Simulation summary

HSE predicts that tetragonal Mg2TiAu3 intermetallic (space group P4/mmm) (remark: other calculations of this phase find no net moment) has a total magnetic moment per formula unit of 1.32 μB.
r2SCAN+rVV10 gives orthorhombic Sr5Al2F16 (strontium aluminum fluoride) (space group Ccce) a magnetic moment per formula unit of 0.00 μB.
r2SCAN+rVV10 gives CsInTe2 (space group I-4m2) a net magnetic moment of 0.00 μB/formula unit.
r²SCAN gives trigonal Cd3Te2S (space group P3m1) a total spin moment of 0.00 μB per formula unit.
r²SCAN gives liberite (Li2BeSiO4) a net magnetic moment of 0.00 μB/formula unit.
rev-vdW-DF2 gives orthorhombic NaTl3OBr2 (space group Imm2) a net magnetic moment of 0.00 μB per formula unit.
r²SCAN predicts that rhombohedral Ni3Al2Si3 (nickel aluminum silicide) (space group R3m) has a total magnetic moment of 0.00 μB/formula unit.
r²SCAN predicts that rhombohedral FeTiF6 (iron titanium fluoride) (space group R-3) has a total spin moment of 4.0 μB/formula unit.